Within r2SCAN, PrMg12 (I4/mmm) is found to have a color coordinate L* of 91, an a* coordinate in CIELAB color space of 1, a CIELAB b* (+ yellow, − blue) of -2 and a chroma in the CIE L*a*b* colour space of 2.
VRuRhAl (F-43m, No. 216) was studied in r2SCAN, where its color coordinate L* equals 80, its a* coordinate in CIELAB color space equals 1, its CIELAB b* (+ yellow, − blue) equals 1 and its chroma in the CIE L*a*b* colour space equals 2.
Within r2SCAN, Ag2Zn5 (R-3m, No. 166) is found to have a color coordinate L* of 88, an a* coordinate in CIELAB color space of 3, a CIELAB b* (+ yellow, − blue) of -2 and a chroma in the CIE L*a*b* colour space of 3.
Within r2SCAN, ScMg2Sb (P4/mmm, No. 123) is found to have a color coordinate L* of 73, an a* coordinate in CIELAB color space of -1, a CIELAB b* (+ yellow, − blue) of 1 and a chroma in the CIE L*a*b* colour space of 1.
Within r2SCAN, YPt (Cmcm, No. 63) is found to have a color coordinate L* of 73, an a* coordinate in CIELAB color space of -5, a CIELAB b* (+ yellow, − blue) of -4 and a chroma in the CIE L*a*b* colour space of 7.
YRh4Zn8 (I4/mmm) was studied in r2SCAN, where its color coordinate L* equals 74, its a* coordinate in CIELAB color space equals 2, its CIELAB b* (+ yellow, − blue) equals -1 and its chroma in the CIE L*a*b* colour space equals 2.
Mg4HfPd5 (P4/mmm) was studied in r2SCAN, where its color coordinate L* equals 82, its a* coordinate in CIELAB color space equals 1, its CIELAB b* (+ yellow, − blue) equals 11 and its chroma in the CIE L*a*b* colour space equals 11.
Within r2SCAN, Mg2Rh2B (Cmmm, No. 65) is found to have a color coordinate L* of 73, an a* coordinate in CIELAB color space of 0.00, a CIELAB b* (+ yellow, − blue) of 4 and a chroma in the CIE L*a*b* colour space of 4.
AmZnPO (R-3m) was studied in r2SCAN, where its color coordinate L* equals 56, its a* coordinate in CIELAB color space equals 3, its CIELAB b* (+ yellow, − blue) equals -7 and its chroma in the CIE L*a*b* colour space equals 7.
Within r2SCAN, Sc2MoRu3 (Cmmm, No. 65) is found to have a color coordinate L* of 82, an a* coordinate in CIELAB color space of -2, a CIELAB b* (+ yellow, − blue) of 3 and a chroma in the CIE L*a*b* colour space of 4.
Within r2SCAN, NiAs-type BeTe is found to have a color coordinate L* of 79, an a* coordinate in CIELAB color space of -11, a CIELAB b* (+ yellow, − blue) of 11 and a chroma in the CIE L*a*b* colour space of 15.
GdPtP (P-6m2, No. 187) was studied in r2SCAN, where its color coordinate L* equals 71, its a* coordinate in CIELAB color space equals 3, its CIELAB b* (+ yellow, − blue) equals 6 and its chroma in the CIE L*a*b* colour space equals 7.